Simulation summary

Q: What does r²SCAN give for LaScCu2Sn2 (P-3m1, trigonal)?
A: The wavelength of the dip in R(λ) is 420 nm and the reflectance at the dip is 39 %.

Task: estimate the r²SCAN result for Y8NiGa2 (C2/m).
Answer: bulk modulus K 52 GPa

Task: estimate the r²SCAN+rVV10 on a learned potential's paths result for interstitial copper (Cu_{i}) diffusion in BaYCuTe3 (Cmcm, orthorhombic) (ion charge: 1, path: the easiest that leads in all three directions).
Answer: 3D migration barrier 1.37 eV

Q: What does r²SCAN give for Pt6AgIn8 (R-3, rhombohedral)?
A: The single-crystal elastic constant C15 is -9.0 GPa.

Q: What does r²SCAN+rVV10 give for lanthanum yttrium oxide (100) [Pnma] with a silver(100) [Fm-3m] overlayer (remark: this method failed a lab check: work of separation)?
A: The work of separation per unit area is 1.01 J/m^2.

Task: estimate the r²SCAN+U+rVV10 result for TlVO3 (Pnma).
Answer: V/N 16.4 Å3/atom

Task: estimate the r²SCAN result for Ta2NbAl (P4/mmm, tetragonal).
Answer: magnitude of CQ(Nb) 17.0 MHz, highest Nb NQR frequency 2.83 MHz, electric field gradient (EFG) Vzz at aluminum nuclei 0.90 ×10²¹ V/m², electric field gradient asymmetry η at the aluminum nucleus 0.00, magnitude of CQ(Al) 3.19 MHz and highest Al NQR frequency 0.956 MHz

Q: What does r²SCAN+rVV10 give for double perovskite Pb2MgTeO6 (11-20) (R-3, rhombohedral)?
A: The surface IP is 6.16 eV.